formula  symmetry  theory  result
Al1 Ga3 O6  R3  r²SCAN  volume of the unit cell (hexagonal axes) 281.4 Å³; number of atoms in the cell 30
Mn1 Rb2 Se2  Ibam  HSE06  volume of the unit cell (20 atoms) 674.4 Å³
Pb3 Tl1 Y2  Amm2  r²SCAN  volume of the unit cell 338.4 Å³; number of formula units Z 2
Mn1 O3 Ra1  P6₃/mmc  r²SCAN  volume of the unit cell (Z = 2) 143.6 Å³
Nb1 O7 Y3  Cmcm  LDA  volume of the unit cell (Z = 4) 542.8 Å³
Co3 P4 Y2  Cmce  r²SCAN  volume of the unit cell 526.0 Å³; number of formula units Z 4; volume per atom 14.61 Å³
xenotime-type ScAsO₄  -  HSE06  volume of the unit cell (Z = 4) 278.5 Å³
B2 Nb2 W1  P4/mbm  r²SCAN  volume of the unit cell (10 atoms) 122.6 Å³
Bi1 In4 Sb3  P4̄3m  MACE-MPA-0 (machine-learned potential)  volume of the unit cell 295.1 Å³; number of atoms in the cell 8
cubic perovskite LaNiO₃  -  r²SCAN  volume of the unit cell (5 atoms) 55.65 Å³
Ga5 N1 Sb4  I4̄  PET-MAD-S 1.6 (machine-learned potential)  volume of the unit cell 483.8 Å³; number of atoms in the cell 20
Mo2 Ta1 W2  I4/mmm  r²SCAN  volume of the unit cell (Z = 2) 161.3 Å³
Au2CuAgS8  P2  PBEsol  volume of the unit cell (12 atoms) 227.0 Å³
Bi1 Cl1 S1  P6₃mc  PBEsol+D3(BJ)  volume of the unit cell (Z = 2) 154.8 Å³; volume per atom 25.80 Å³
matlockite-type PbIF  -  r2SCAN+rVV10  volume of the unit cell 157.9 Å³; number of formula units Z 2
Ni1 O4 Pd1 Zn1  P4₁22  r2SCAN+U  volume of the unit cell 301.0 Å³; number of atoms in the cell 28; volume per atom 10.75 Å³